Within PBEsol+SOC, CoNiZn2 in P4/mmm (remark: other calculations of this phase find no net moment) is found to have a total magnetization per formula unit of 0.94 μB.
Sc4ZrN2 in R3m was studied in DFT-r2SCAN (remark: the magnetic order is undecided), where its total magnetic moment equals 0.31 μB per formula unit.
Within r2SCAN+U, Fe3Li5As2O10 in P1 is found to have a total magnetization per formula unit of 0.00 μB.
CuMgO2 in R-3m was studied in DFT-PBE (remark: another spin order may be lower), where its total magnetization per formula unit equals 1.0 μB.
Within DFT-HSE06, SnAg2Te3 in Imm2 is found to have a net magnetic moment of 0.00 μB/formula unit.
FeCoGe4 in Cmmm was studied in DFT-PBEsol, where its total magnetic moment per formula unit equals 0.31 μB.
Within r2SCAN+rVV10, InSiAs in Imm2 is found to have a total magnetic moment of 0.00 μB/formula unit.
AgTlRuF6 in F-43m was studied in DFT-PBEsol (remark: another spin order may be lower), where its total moment μ_tot equals 2.00 μB per formula unit.
RbW30Mo12Bi4 in P4/mmm was studied in DFT-r2SCAN, where its total magnetic moment equals 0.00 μB/formula unit.
Within PBEsol+SOC, Mn2FeSn in F-43m (remark: another spin order may be lower) is found to have a total magnetic moment per formula unit of 7.96 μB.
LuNa3F6 in Pc was studied in DFT-r2SCAN, where its magnetic moment equals 0.00 μB/formula unit.
Ru5CoZr2B2 in P4/mbm was studied in DFT-r2SCAN, where its net magnetic moment equals 3.08 μB/formula unit.
RhTeCl in Pmmn was studied in r2SCAN+rVV10, where its total magnetization per formula unit equals 0.00 μB.
Al2CaON2 in Cmc2_1 was studied in DFT-HSE06, where its net magnetic moment equals 0.00 μB/formula unit.
Within DFT-r2SCAN, orthorhombic CuTe is found to have a magnetic moment per formula unit of 0.00 μB.
ZnCu2B2O6 in P2_1/c was studied in DFT-r2SCAN, where its total moment μ_tot equals 0.00 μB per formula unit.